Calculated properties

According to r²SCAN, Al₂Rh₂MnTi₂Mg (P4̄m2, No. 115) has a formation energy of -0.6 eV per atom.

At the r²SCAN level, EuCaH₂Cl₂ (P4mm, No. 99) shows an electron density of states mass of 0.45 m_e, an effective density of conduction states at 300 K of 7.7e+18 per cm³, a distance to the next conduction band of its spin of 1.03 eV, a distance to the conduction bottom of the other spin of 0.20 eV, a hole density of states mass of 36 m_e and an effective density of valence states at 300 K of 5.5e+21 per cm³.

At the r²SCAN level, Ga₆IrBa₂ (P3̄m1, No. 164) shows a unscreened plasma energy of free electrons of 3.37 eV, a least unscreened plasma energy over polarisations of 3.15 eV, a lowest plasmon of 11.68 eV, a plasmonic quality −ε1/ε2 at 633 nm of 0.46, a sunlight absorbed by an opaque piece of 39 % and a daylight through a 10 nm film of 28 %.

According to r²SCAN, AlCuLa₃ (C2/m, No. 12) has a formation energy of -0.2 eV per atom.

According to BLYP, WGe₅C₆ (C222, No. 21) (remark: doubtful: it includes the strain energy of another functional's geometry) has a formation energy of 0.6 eV per atom.

At the r²SCAN level, Ru₃NbP₂ (Pmc2₁, No. 26) shows an absorption of a small sphere in water (400 to 700 nm) of 9.1 μm²/μm³ and an absorption of a small sphere in water (700 to 1350 nm) of 2.8 μm²/μm³.

At the r²SCAN+rVV10 level, P4̄3m Cu₃NbS₄(110) deposited on F4̄3m BN(110) shows a shortest distance across of 1.92 Å.

According to HSE06, P on Si's site in Na2HfSi2O7 (P-1) (site 2i at 0.19 0.56 0.66) has a transition level above valence band (+1/-1) of 5.02 eV and a transition level below conduction band (+1/-1) of 1.45 eV.

At the r²SCAN level, Ni₂PtRh₃Co₂ (Cm, No. 8) shows a density of 12.04 g/cm³, a mean distance to the nearest neighbour of 2.562 Å, a lattice constant a of 17.17 Å, a lattice constant b of 2.676 Å, a lattice constant c of 4.437 Å and a β of the conventional cell of 91.65 °.

According to r²SCAN, MnMg₄B₁₀ (P6/mmm, No. 191) has a formation energy of -0.2 eV per atom.

At the r²SCAN with HSE06 band edges level, a vacant oxygen site in Nb₂Mg₄O₉ (P3̄c1, No. 165) (6f site at (0.29, 0, 0.25)) (remark: further charges may be stable) shows an emission width at 300 K (hole capture at charge +1) of 0.69 eV.

At the r²SCAN+rVV10 level, C₂₆H₂₀N₂O₄S₄ (P1̄, No. 2) shows a mean Bader basin volume (C) of 9.3 Å³, a mean Bader basin volume (H) of 6.6 Å³, a mean Bader basin volume (O) of 18.1 Å³, a mean Bader basin volume (N) of 11.6 Å³ and a mean Bader basin volume (S) of 24.3 Å³.

According to HSE06+SOC, holes in alpha-MgCl2 (R-3m) has a Seebeck coefficient at 600 K (doping 1e+18 per cm³) of 707 μV/K, a Seebeck coefficient at 600 K (doping 1e+19 per cm³) of 509 μV/K, a Seebeck coefficient at 600 K (doping 1e+20 per cm³) of 314 μV/K and a Seebeck coefficient at 600 K (doping 1e+21 per cm³) of 141 μV/K.

At the r²SCAN level, ordered CdSe₀.₂S₀.₈ (R3m, No. 160) shows a lattice thermal conductivity in its best direction at 300 K by the Boltzmann equation in r2SCAN of 8.48 W/(m K).

At the r²SCAN+rVV10 level, Pb₃Cs₂Br₈ (C2/m, No. 12) (remark: elastically unstable) shows an elastic constant (C44) of 2.9 GPa, an elastic constant (C55) of 6.0 GPa, an elastic constant (C66) of -0.5 GPa, an elastic constant (C15) of -0.6 GPa, an elastic constant (C25) of 0.9 GPa and an elastic constant (C35) of 3.6 GPa.

According to r²SCAN+rVV10, ScCu₂Bi₂O₄Te₂ (I4/mmm, No. 139) has an interband ε2 (3 eV) of 8.4 and an interband ε2 (5 eV) of 7.8.

At the r²SCAN level, Ge3Si (P-4m2) shows an electron density of states mass of 0.22 m_e, an effective density of conduction states at 300 K of 2.5e+18 per cm³, a distance to the next conduction band of 0.46 eV, a hole mass of 0.25 m_e, a hole density of states mass of 0.66 m_e and an effective density of valence states at 300 K of 1.3e+19 per cm³.

At the r²SCANh level, In₂La₂BaSe₇ (Pbam, No. 55) shows a calculated band gap of 1.7 eV.

At the r²SCAN level, ZrGeO4 (I41/a) shows a rms displacement along one axis at 298 K (Zr) of 0.054 Å, a rms displacement along one axis at 298 K (Ge) of 0.056 Å and a rms displacement along one axis at 298 K (O) of 0.070 Å.

According to r²SCAN, Ti₅C₄O (C2/m, No. 12) has a nearest neighbours (Ti–C) of 2.09 Å and a nearest neighbours (Ti–O) of 2.20 Å.

At the r²SCAN+U level, Pu₇SeBr₁₂ (R3̄, No. 148) shows a field gradient Vzz (Se) of -0.31 ×10²¹ V/m² and a field gradient's asymmetry (Se) of 0.00.

According to r²SCAN, Mn₂Hf₃Mg (P4/mmm, No. 123) has an electrons per atom (filled shells, Hf 5d) of 3.2, a band centre from the Fermi level (filled shells, Hf 5d) of -2.00 eV, an electrons per atom (filled shells, Mn 3d) of 6.0 and a band centre from the Fermi level (filled shells, Mn 3d) of -1.27 eV.

According to r²SCAN+rVV10, amorphous As47Se53 (remark: a learned potential made the glass; its conductivities tend to be high) has a Cahill-Pohl minimum thermal conductivity at 300 K of 0.26 W/(m K), a Cahill-Pohl minimum thermal conductivity at high temperature of 0.26 W/(m K), a longitudinal speed of sound of 2.16 km/s and a transverse speed of sound of 1.13 km/s.

According to r²SCAN, AlAu₆Ba₂Si (Immm, No. 71) has a colour CIELAB (L*) of 74, a colour CIELAB (a*) of 4, a colour CIELAB (b*) of 7 and a colour CIELAB (C*) of 9.

At the a photodiode's simulation (drift-diffusion from r²SCAN and HSE06, with an input set by hand) level, SnBi₁₂O₂₀ (I23, No. 197) (wavelength: 248, thickness: 2000, diameter: 50, bias: 3, gap: HSE06, bands: semilocal, shift: 1.48) (remark: with an input set by hand) shows a photodiode bandwidth of 1.19 GHz, a quantum efficiency at 248 nm of 90 %, a bandwidth-efficiency product of 1.06 GHz and a saturation current density of 692.7 A/cm².

At the r²SCAN shifted to the HSE06 gap level, HgKF₂ (Pm, No. 6) shows a refractive index at 589 nm (at 28° from c) of 1.57, a refractive index at 589 nm (along b) of 1.63 and a refractive index at 589 nm (at 40° from a) of 1.84.

At the HSE06 level, Mn₃Rb₂O₄ (Ibam, No. 72) (temperature: 300) shows a share of the heat-carrying phonons' scattering that is by four-phonon collisions at 300 K by the Boltzmann equation in HSE06 of 17.3 % and a free path beyond which half of the heat is carried at 300 K by the Boltzmann equation in HSE06 of 2.7 nm.

At the HSE06+SOC level, HfS₂ (P6₃/mmc, No. 194) shows a undoped conductivity over relaxation time (a, 900 K) of 0.00023 ×10¹⁸ per Ω m s and a undoped conductivity over relaxation time (c, 900 K) of 0.00019 ×10¹⁸ per Ω m s.

At the r²SCAN level, Ga₃AgLa₃Ge₂ (P6̄2m, No. 189) shows a mean Bader basin volume (La) of 23.2 Å³, a mean Bader basin volume (Ag) of 21.9 Å³, a mean Bader basin volume (Ga) of 21.6 Å³ and a mean Bader basin volume (Ge) of 26.9 Å³.

According to r²SCAN, ordered In₁.₅Ga₀.₅O₃ (R3̄, No. 148) has a volume of 12 Å³ per atom.

According to r²SCAN+DMFT at 600 K with a fixed double counting, Al₃Mn (I4/mmm, No. 139) (double counting: fixed, bands: r2scan, kelvin: 600) has a magnetic ions' share of the states at the poorer edge of the gap by DMFT, taken as 0 if there is no gap or a wide band sets it of 0.00 %.

According to r²SCAN, Hg4ZnSe4Te (Imm2) has a calculated band gap of 0.0 eV.